{"compound": "orthorhombic Al2GaLuN4", "space_group": "Pmm2", "method": "PBEsol", "remark": "without LO-TO splitting", "highest-frequency Γ mode without LO–TO splitting [cm^-1]": 695}
{"compound": "rhombohedral Al5As2P2Sb", "space_group": "R3m", "method": "r2SCAN", "remark": "without LO-TO splitting", "highest-frequency Γ mode without LO–TO splitting [cm^-1]": 454}